Simulation summary

Q: What does r2SCAN give for TlAl(CO3)2 (R-3)?
A: The Vzz at the Tl nucleus is -13.0 ×10²¹ V/m², the Tl quadrupolar asymmetry parameter ηQ is 0.00, the Vzz at the Al nucleus is 0.45 ×10²¹ V/m², the Al quadrupolar asymmetry parameter ηQ is 0.00, the magnitude of the Al quadrupole coupling constant is 1.59 MHz and the highest Al NQR frequency is 0.478 MHz.

Q: What does optB88-vdW give for La3AlO (Pm-3m)?
A: The volume is 25.5 Å3/atom.

Q: What does HSE06 with spin–orbit coupling give for valence-band holes in monoclinic LaO9Ta3 (No. 11)?
A: The thermoelectric power (TEP) at 600 K with doping of 1e+18 per cubic centimetre is 817 uV/K, the thermoelectric power (TEP) at 600 K with doping of 1e+19 per cubic centimetre is 619 uV/K, the thermoelectric power (TEP) at 600 K with doping of 1e+20 per cubic centimetre is 421 uV/K and the thermoelectric power (TEP) at 600 K with doping of 1e+21 per cubic centimetre is 225 uV/K.

Q: What does r2SCAN give for trigonal Ag2AlLu3 (No. 164) (at the lattice parameters of Y3Ag2Al)?
A: The DOS within ~0.2 eV of EF is 0.627 states/eV per atom, the isotropically averaged Drude plasma energy is 4.293 eV, the free-carrier plasma energy in the ab plane is 4.467 eV, the bare c-axis plasma frequency ωp,c is 3.924 eV, the ρ0λ averaged over transport directions is 13.93 10⁻¹⁶ Ω m² and the ρλ figure of merit for basal-plane transport is 12.89 10⁻¹⁶ Ω m².

Q: What does r2SCAN give for monoclinic Bi5O12Ti2 (No. 12)?
A: The Vzz at the Ti nucleus is -4.24 ×10²¹ V/m², the Ti quadrupolar asymmetry parameter ηQ is 0.90, the magnitude of the Ti quadrupole coupling constant is 25.3 MHz and the highest Ti NQR frequency is 4.95 MHz.

Q: What does SevenNet-l3i5 (machine-learned potential) give for trigonal CdMgSe6Zn4 (No. 156)?
A: The bulk modulus is 50 GPa.

Q: What does PBEsol give for tetragonal BiCa2Cu2Sb (No. 115) ((1+1) SL)?
A: The elastic Debye temperature θD is 276.0 K.

Task: estimate the r2SCAN result for EuH2 (Pnma).
Answer: absolute difference between majority- and minority-spin VBM energies 2.86 eV and opposite-spin conduction band edge above the CBM 0.48 eV